Simulation summary

Ga1 N1 O1 Zn1 (P3m1, #156) by hybrid DFT (HSE06) => unit cell volume 93.12 Å³, number of atoms in the cell 8
Na1 Nb1 S2 (P-6m2, #187) by HSEsol => unit cell volume 69.32 Å³, number of atoms in the cell 4
La6 Sc1 Tl1 (Fm-3m, #225) by DFT (r2SCAN) => unit cell volume (32 atoms) 1063 Å³, volume per atom 33.22 Å³
Cs2Zn3ZrF12 (R-3m) by PET-OMat-S (machine-learned potential) => unit cell volume (hexagonal axes) 967.2 Å³, number of formula units Z 3
Mo3 Nb2 (R-3m, #166) by DFT-PBEsol => unit cell volume (hexagonal axes) 241.8 Å³, number of atoms in the cell 15, volume per atom 16.12 Å³
Nb2CN (R-3m) by PET-OMat-S (machine-learned potential) => unit cell volume (hexagonal axes) 135.9 Å³, number of atoms in the cell 12, volume per atom 11.32 Å³
Ga3 Ta5 (I4/mcm, #140) by DFT (r2SCAN) => unit cell volume 532.2 Å³, number of atoms in the cell 32
Mg1 O4 W1 (P2/c, #13) by r2SCAN+rVV10 => unit cell volume 144.6 Å³, number of atoms in the cell 12
delta-WN by DFT-PBE => unit cell volume 20.75 Å³, number of formula units Z 1
Hf1 Pt1 Te6 Zr1 (Cm, #8) by r2SCAN+rVV10 => unit cell volume (18 atoms) 534.0 Å³, volume per atom 29.66 Å³
C1 O2 (C222_1, #20) by MACE-MPA-0 (machine-learned potential) => unit cell volume 199.7 Å³, number of formula units Z 8, volume per atom 8.320 Å³
CsCl-type SbIn by LAK => unit cell volume (2 atoms) 58.49 Å³
O7 Ti2 Yb2 (Fd-3m, #227) by PBE0 => unit cell volume (88 atoms) 1001 Å³
Ba1 K2 O4 Sn1 (C2/m, #12) by DFT-PBEsol => unit cell volume (16 atoms) 274.0 Å³, volume per atom 17.12 Å³
In2 Re1 Zr3 (P4/mmm, #123) by DFT-PBEsol => unit cell volume (Z = 1) 121.8 Å³, volume per atom 20.30 Å³
B1 La1 O3 (Cmcm, #63) by DFT (r2SCAN) => unit cell volume 757.2 Å³, number of atoms in the cell 60
Au1 Ca1 P1 (P-6m2, #187) by DFT (r2SCAN) => unit cell volume (Z = 3) 187.5 Å³
B1 W1 (I4_1/amd, #141) by DFT (r2SCAN) => unit cell volume (Z = 8) 233.0 Å³
Al2 Co1 Ni2 Ti1 (Amm2, #38) by PET-OMat-S (machine-learned potential) => unit cell volume 151.6 Å³, number of formula units Z 2
Li6Zn5Sn (Immm) by DFT-PBEsol => unit cell volume 356.9 Å³, number of formula units Z 2, volume per atom 14.87 Å³
Al4 Cu2 Ir1 (Cmmm, #65) by hybrid DFT (HSE06) => unit cell volume 202.1 Å³, number of formula units Z 2
As3 P1 Se2 Y6 (C2/m, #12) by DFT (r2SCAN) => unit cell volume (Z = 2) 579.1 Å³
Mo1 Ta7 (C2/m, #12) by PET-OMat-S (machine-learned potential) => unit cell volume (Z = 2) 286.9 Å³, volume per atom 17.93 Å³
BiO(NO3) (Aem2) by vdW-DF-cx => unit cell volume (24 atoms) 333.4 Å³